First-principles data

Q: What does r²SCAN give for NbH [Cccm]?
A: The Nb 4d contribution to N(EF) in states per eV per Nb atom is 0.45 and the H 1s contribution to N(EF) in states per eV per H atom is 0.002.

Task: estimate the r²SCAN result for VCu3Au12 [P4/mmm, tetragonal].
Answer: V 3d contribution to N(EF) in states per eV per V atom 2.10, Cu 3d contribution to N(EF) in states per eV per Cu atom 0.052 and Au 5d contribution to N(EF) in states per eV per Au atom 0.13

Task: estimate the r²SCAN result for MgPtAuIn [F-43m, cubic].
Answer: Pt 5d contribution to N(EF) in states per eV per Pt atom 0.24, Au 5d contribution to N(EF) in states per eV per Au atom 0.067, In 5s contribution to N(EF) in states per eV per In atom 0.10 and In 5p contribution to N(EF) in states per eV per In atom 0.39

Q: What does r²SCAN give for Ag2InS3 [Fdd2, orthorhombic]?
A: The Ag 4d contribution to N(EF) in states per eV per Ag atom is 0.41, the In 5s contribution to N(EF) in states per eV per In atom is 0.009, the In 5p contribution to N(EF) in states per eV per In atom is 0.035 and the S 3p contribution to N(EF) in states per eV per S atom is 0.64.

Q: What does r²SCAN give for Pd3AuB [C2/m, monoclinic]?
A: The Pd 4d contribution to N(EF) in states per eV per Pd atom is 0.22, the Au 5d contribution to N(EF) in states per eV per Au atom is 0.13 and the B 2p contribution to N(EF) in states per eV per B atom is 0.28.

Q: What does r²SCAN give for CaY2ScAs4 [P2/m]?
A: The Ca 3d contribution to N(EF) in states per eV per Ca atom is 0.21, the Y 4d contribution to N(EF) in states per eV per Y atom is 0.16, the Sc 3d contribution to N(EF) in states per eV per Sc atom is 0.17, the As 4s contribution to N(EF) in states per eV per As atom is 0.003 and the As 4p contribution to N(EF) in states per eV per As atom is 0.50.

Task: estimate the r²SCAN result for Pr2Ru3Ge5 [Ibam, orthorhombic].
Answer: Pr 5d contribution to N(EF) in states per eV per Pr atom 0.15, Ru 4d contribution to N(EF) in states per eV per Ru atom 0.24, Ge 4s contribution to N(EF) in states per eV per Ge atom 0.010 and Ge 4p contribution to N(EF) in states per eV per Ge atom 0.094

Q: What does r²SCAN give for Sc2SbS [Pnma, orthorhombic]?
A: The Sc 3d contribution to N(EF) in states per eV per Sc atom is 0.62, the Sb 5s contribution to N(EF) in states per eV per Sb atom is 0.001, the Sb 5p contribution to N(EF) in states per eV per Sb atom is 0.053 and the S 3p contribution to N(EF) in states per eV per S atom is 0.031.